[MACE-MPA-0 (machine-learned potential)] Sr₄MgO₅ (strontium magnesium oxide) (I4/mmm, no. 139): unit-cell volume = 327.0 Å³, number of atoms in the cell = 20, volume per atom = 16.35 Å³
[BKS (force field)] SiO₂ (silicon dioxide) (C2, no. 5): unit-cell volume (Z = 8) = 423.4 Å³
[GGA-PBEsol] Pb₇S₃Se₄ (R3m, no. 160): unit-cell volume (hexagonal axes, Z = 3) = 1143 Å³
[r2SCAN+rVV10] Zn₂Al₂S₅ (zinc aluminum sulfide) (R3̄m, no. 166): unit-cell volume (hexagonal axes) = 515.7 Å³, number of atoms in the cell = 27
[PET-OMat-S (machine-learned potential)] CaFCl (F-43m): unit-cell volume (Z = 4) = 241.9 Å³, volume per atom = 20.16 Å³
[r²SCAN] NaAlSe₂ (sodium aluminum selenide) (I4̄2d, no. 122): unit-cell volume = 418.6 Å³, number of atoms in the cell = 16
[GGA-PBEsol] NiB (nickel monoboride) (Cmcm, no. 63): unit-cell volume = 62.72 Å³, number of formula units Z = 4, volume per atom = 7.840 Å³
[GGA-PBEsol] Ti-Al compound Ti₅Al₃ (Fmmm, no. 69): unit-cell volume = 512.3 Å³, number of atoms in the cell = 32
[r²SCAN] HfSi₂ (hafnium disilicide) (Fddd, no. 70): unit-cell volume (Z = 8) = 383.8 Å³
[GGA-PBEsol] InAl₄N₄As (I4̄, no. 82): unit-cell volume (20 atoms) = 265.3 Å³
[HSE] D022 niobium trialuminide: unit-cell volume = 125.8 Å³, number of formula units Z = 2
[r2SCAN+U] Fe₂VO₅ (iron vanadium oxide) (C2/c, no. 15): unit-cell volume (32 atoms) = 328.6 Å³
[MACE-MPA-0 (machine-learned potential)] InBN₂ (P3m1, no. 156): unit-cell volume (4 atoms) = 42.49 Å³
[r2SCAN+rVV10] RbLiNb2Se4 (P-3m1): unit-cell volume = 166.1 Å³, number of formula units Z = 1, volume per atom = 20.76 Å³
[r2SCAN+rVV10] Cs₂UTe₃ (cesium uranium telluride) (C2/m, no. 12): unit-cell volume (Z = 4) = 1048 Å³
[SevenNet-l3i5 (machine-learned potential)] BSb (boron antimonide) (F4̄3m, no. 216): unit-cell volume = 147.4 Å³, number of atoms in the cell = 8, volume per atom = 18.42 Å³
[PET-MAD-S 1.6 (machine-learned potential)] CsAgPo (P4/nmm, no. 129): unit-cell volume (Z = 2) = 228.0 Å³
[r²SCAN] RbNaLiTlF₆ (C2/c, no. 15): unit-cell volume = 606.4 Å³, number of formula units Z = 4
[r²SCAN] Sc4B3Bi (Pcca): unit-cell volume (Z = 8) = 1039 Å³
[PBEsol+SOC] CdPo (F-43m): unit-cell volume = 304.4 Å³, number of atoms in the cell = 8
[r²SCAN] ordered Hf₀.₅ZrTi₀.₅N (Amm2, no. 38): unit-cell volume = 179.8 Å³, number of atoms in the cell = 12, volume per atom = 14.98 Å³
[MACE-MPA-0 (machine-learned potential)] Nb (Pm-3n): unit-cell volume (8 atoms) = 150.2 Å³, volume per atom = 18.77 Å³
[r2SCAN+SOC] Ti-Nb compound Ti₂Nb (Cmcm, no. 63): unit-cell volume = 210.9 Å³, number of atoms in the cell = 12
[SevenNet-0 (machine-learned potential)] orthorhombic lanthanum indate (Pnma, no. 62): unit-cell volume = 289.7 Å³, number of atoms in the cell = 20
[PET-OMAD-S (machine-learned potential)] Be-Sn-Pb-Bi compound Be₂SnPbBi₄ (I4̄, no. 82): unit-cell volume = 491.9 Å³, number of atoms in the cell = 16
[r²SCAN] ScVCu4Al2 (I41/amd): unit-cell volume (Z = 4) = 440.6 Å³
[vdW-DF-C09] ordered MgS₀.₅Te₀.₅ (I4̄2d, no. 122): unit-cell volume (16 atoms) = 449.4 Å³
[r2SCAN+U+rVV10] FeI3 (C2/m): unit-cell volume = 638.6 Å³, number of formula units Z = 4
[HSE] Mg3Al3Sb3SO2 (Cm): unit-cell volume (24 atoms) = 533.6 Å³, volume per atom = 22.24 Å³
[r²SCAN] Re₂BeSi (rhenium beryllium silicide) (P4mm, no. 99): unit-cell volume = 48.96 Å³, number of formula units Z = 1
[r²SCAN] Cs₂MgGe₄ (cesium magnesium germanide) (Fddd, no. 70): unit-cell volume (56 atoms) = 2182 Å³
[r²SCAN] Na₂PtH₄ (sodium platinum hydride) (I4/mmm, no. 139): unit-cell volume = 178.4 Å³, number of atoms in the cell = 14